DFT results

Calculations on NiPW in P-62m (uniaxial strain ∥ [0001]: -2.4%) with PBEsol+DMFT yield an electronic heat capacity coefficient γ of 5.901 mJ/(mol K²).

Calculations on Ti2CoAl3 in Cmmm with PBEsol+DMFT yield an electronic heat capacity coefficient γ of 19.662 mJ/(mol K²).

Calculations on TaNiP in Pnma with PBEsol+DMFT yield an electronic heat capacity coefficient γ of 0.861 mJ/(mol K²).

With r²SCAN, we obtain for Ba2Au3SnGe4 in P-4m2 an energy above hull of 44 meV/atom, a cohesive energy of 3.80 eV/atom, a states at Fermi level of 0.34 per eV per atom, an unenhanced Sommerfeld coefficient of 7.9 mJ/(mol K²), a density of 8.98 g/cm³ and a formation energy with spin-orbit coupling of -0.504 eV/atom.

Calculations on LiYP4O12 in C2/c with r²SCAN yield a vibrational entropy (50 K) of 16 J/(mol K), a vibrational entropy (100 K) of 65 J/(mol K), a vibrational entropy (200 K) of 173 J/(mol K), a vibrational entropy (298 K) of 270 J/(mol K), a vibrational entropy (600 K) of 504 J/(mol K) and a vibrational entropy (1000 K) of 709 J/(mol K).

Calculations on C6H12Li2O12S2 in P-1 with r²SCAN+rVV10 yield a vibrational entropy (50 K) of 31 J/(mol K), a vibrational entropy (100 K) of 102 J/(mol K), a vibrational entropy (200 K) of 258 J/(mol K), a vibrational entropy (298 K) of 401 J/(mol K), a vibrational entropy (600 K) of 755 J/(mol K) and a vibrational entropy (1000 K) of 1085 J/(mol K).

When SnP (GeP type, tetragonal, I4mm) is measured, the density is 5.68 g/cm³ (high-pressure phase quenched to ambient, powder X-ray diffraction). Calculations on tin monophosphide (SnP) in P4/mmm with r²SCAN yield an energy above hull of 58 meV/atom, a cohesive energy of 3.32 eV/atom, a states at Fermi level of 0.24 per eV per atom, an unenhanced Sommerfeld coefficient of 1.16 mJ/(mol K²), a density of 5.40 g/cm³ and a formation energy with spin-orbit coupling of 0.010 eV/atom.

Calculations on AsCaMgPSr in Cmc2_1 with r²SCAN+rVV10 yield an isochoric heat capacity (50 K) of 31.5 J/(mol K), an isochoric heat capacity (100 K) of 74.0 J/(mol K), an isochoric heat capacity (200 K) of 106.5 J/(mol K), an isochoric heat capacity (298 K) of 116.0 J/(mol K), an isochoric heat capacity (600 K) of 122.5 J/(mol K) and an isochoric heat capacity (1000 K) of 124.0 J/(mol K).

With PBEsol+DMFT, we obtain for CaNiSn in P4/nmm (-2% uniaxial strain along [001]) an electronic heat capacity coefficient γ of 6.420 mJ/(mol K²).

With r²SCAN+rVV10, we obtain for magnesium indium sulfide (MgIn2S4) in I-42m an isochoric heat capacity (50 K) of 46.9 J/(mol K), an isochoric heat capacity (100 K) of 89.6 J/(mol K), an isochoric heat capacity (200 K) of 139.3 J/(mol K), an isochoric heat capacity (298 K) of 156.8 J/(mol K), an isochoric heat capacity (600 K) of 170.1 J/(mol K) and an isochoric heat capacity (1000 K) of 172.9 J/(mol K).

With r²SCAN, we obtain for As2GaLiO7 in C2 a vibrational entropy (50 K) of 13 J/(mol K), a vibrational entropy (100 K) of 50 J/(mol K), a vibrational entropy (200 K) of 131 J/(mol K), a vibrational entropy (298 K) of 201 J/(mol K), a vibrational entropy (600 K) of 359 J/(mol K) and a vibrational entropy (1000 K) of 490 J/(mol K).

With r²SCAN+rVV10, we obtain for Bi2Ca4N in I4/mmm an energy above hull of 56 meV/atom, a cohesive energy of 3.79 eV/atom, a states at Fermi level of 0.41 per eV per atom, an unenhanced Sommerfeld coefficient of 6.72 mJ/(mol K²), a density of 5.27 g/cm³ and a formation energy with spin-orbit coupling of -1.121 eV/atom.

Calculations on MoAl3Cu2 in Imm2 with PBEsol+DMFT yield an electronic heat capacity coefficient γ of 5.040 mJ/(mol K²).

Calculations on CoSb3 co-doped with Pd (4 of 8 Co sites) and Pb (12 of 24 Sb sites) with r²SCAN (remark: it fails the test of stability) yield a volume change on forming from the elements of -1.28 %, a heat of formation of -0.0577 eV/atom and an energy above competing phases of 0.1012 eV/atom.

With r²SCAN+rVV10, we obtain for melt-quenched amorphous Si0.94Zn0.06O1.94 (remark: a learned potential made the glass; the cells have voids) a vibrational entropy at 300 K of 1.73 k_B per atom and a zero-point energy of 103 meV/atom.

In experiments on AsCuPtS2 (daomanite, Ama2), the density is 7.57 g/cm³. Calculations on AsCuPtS2 in Cmc2_1 with r²SCAN yield an energy above hull of 0.0 meV/atom, a cohesive energy of 4.15 eV/atom, a states at Fermi level of 0.04 per eV per atom, an unenhanced Sommerfeld coefficient of 0.40 mJ/(mol K²), a density of 7.55 g/cm³ and a formation energy with spin-orbit coupling of -0.477 eV/atom.